DFT results

Crystal  Space group  Method  Bader volume averaged over Cu sites [Å³]  Bader volume averaged over Au sites [Å³]  Bader volume averaged over Al sites [Å³]
AlAu₅Cu₄  P4/mmm  r2SCAN  11.0  19.5  6.1